Au5Sc4Ca in P4/mmm / r²SCAN / shear modulus G 38 GPa / tensile modulus 101 GPa
VNiAs in Pnma / r²SCAN / shear modulus G 77.2 GPa / tensile modulus 198 GPa / lateral contraction ratio ν 0.28 / density 7.72 g/cm³ / bulk modulus of elasticity 153 GPa / elastic anisotropy (universal index) 0.12
TlNi2Sc2 in Cmmm / r²SCAN / shear modulus G 37 GPa / tensile modulus 99 GPa
Pt5Rh in P4/mmm / r²SCAN / shear modulus G 75.7 GPa / tensile modulus 207 GPa / lateral contraction ratio ν 0.37 / density 19.8 g/cm³ / bulk modulus of elasticity 262 GPa / elastic anisotropy (universal index) 0.28
TiSc5N6 in C2/m / r²SCAN / shear modulus G 178 GPa / tensile modulus 423 GPa / lateral contraction ratio ν 0.19 / density 4.50 g/cm³ / bulk modulus of elasticity 227 GPa / elastic anisotropy (universal index) 0.01
ZrHf3MgCa3O12 in R3 / r²SCAN / shear modulus G 67 GPa / tensile modulus 173 GPa
Zn3Au4Mn in I4/mmm / r²SCAN / shear modulus G 24.2 GPa / tensile modulus 68.3 GPa / lateral contraction ratio ν 0.41 / density 13.6 g/cm³ / bulk modulus of elasticity 131 GPa / elastic anisotropy (universal index) 9.1
In4ZnPd2 in R-3m / r²SCAN / shear modulus G 17.0 GPa / tensile modulus 47.3 GPa / lateral contraction ratio ν 0.39 / density 8.19 g/cm³ / bulk modulus of elasticity 73.1 GPa / elastic anisotropy (universal index) 1.3
In2CuY in I4/mmm / r²SCAN / shear modulus G 43.9 GPa / tensile modulus 109 GPa / lateral contraction ratio ν 0.25 / density 7.42 g/cm³ / bulk modulus of elasticity 71.3 GPa / elastic anisotropy (universal index) 0.18
Cu5Au3 in Cmmm / r²SCAN / shear modulus G 41 GPa / tensile modulus 112 GPa
Pd4La3Si4 in Immm / r²SCAN / shear modulus G 38.4 GPa / tensile modulus 103 GPa / lateral contraction ratio ν 0.34 / density 7.03 g/cm³ / bulk modulus of elasticity 108 GPa / elastic anisotropy (universal index) 0.13
InMnTiHf in P4mm / r²SCAN / shear modulus G 49.5 GPa / tensile modulus 126 GPa / lateral contraction ratio ν 0.28 / density 9.07 g/cm³ / bulk modulus of elasticity 93.1 GPa / elastic anisotropy (universal index) 0.26
C10H16ClN in P2_1 / r²SCAN+rVV10 / shear modulus G 3.7 GPa / tensile modulus 9.9 GPa / lateral contraction ratio ν 0.33 / density 1.15 g/cm³ / bulk modulus of elasticity 9.9 GPa / elastic anisotropy (universal index) 0.69
MnCaOS in Cmc2_1 / r²SCAN / shear modulus G 33.4 GPa / tensile modulus 86.9 GPa / lateral contraction ratio ν 0.30 / density 3.28 g/cm³ / bulk modulus of elasticity 73.0 GPa / elastic anisotropy (universal index) 0.30
In4PdZr3 in P4/mmm / r²SCAN / shear modulus G 52.2 GPa / tensile modulus 135 GPa / lateral contraction ratio ν 0.29 / density 8.37 g/cm³ / bulk modulus of elasticity 107 GPa / elastic anisotropy (universal index) 0.81
Rh3YbB2 in P6/mmm / r²SCAN / shear modulus G 113 GPa / tensile modulus 288 GPa / lateral contraction ratio ν 0.28 / density 10.7 g/cm³ / bulk modulus of elasticity 215 GPa / elastic anisotropy (universal index) 0.04
VNb2Te4 in C2/m / r²SCAN / shear modulus G 41.7 GPa / tensile modulus 103 GPa / lateral contraction ratio ν 0.24 / density 7.26 g/cm³ / bulk modulus of elasticity 65.2 GPa / elastic anisotropy (universal index) 0.35
NiMnP2O8 in P2_1/m / r²SCAN+U / shear modulus G 64.7 GPa / tensile modulus 154 GPa / lateral contraction ratio ν 0.19 / density 3.95 g/cm³ / bulk modulus of elasticity 82.4 GPa / elastic anisotropy (universal index) 0.17
HfSc3Si8 in Pmm2 / LDA / shear modulus G 93 GPa / tensile modulus 219 GPa
CuCa2Ge2 in C2/m / r²SCAN / shear modulus G 44.3 GPa / tensile modulus 107 GPa / lateral contraction ratio ν 0.21 / density 4.53 g/cm³ / bulk modulus of elasticity 60.9 GPa / elastic anisotropy (universal index) 0.08
AgLaSrSe2S in Cmcm / r²SCAN+rVV10 / shear modulus G 24.6 GPa / tensile modulus 63.6 GPa / lateral contraction ratio ν 0.29 / density 5.58 g/cm³ / bulk modulus of elasticity 51.3 GPa / elastic anisotropy (universal index) 0.80
K5Ti3F14 in P4/mnc / r²SCAN+U / shear modulus G 17 GPa / tensile modulus 44 GPa
BeCdO2 in I-42d / r²SCAN / shear modulus G 61.1 GPa / tensile modulus 162 GPa / lateral contraction ratio ν 0.32 / density 6.15 g/cm³ / bulk modulus of elasticity 145 GPa / elastic anisotropy (universal index) 1.8
CuHfLa in P4/nmm / r²SCAN / shear modulus G 29.1 GPa / tensile modulus 75.7 GPa / lateral contraction ratio ν 0.30 / density 9.15 g/cm³ / bulk modulus of elasticity 62.9 GPa / elastic anisotropy (universal index) 0.45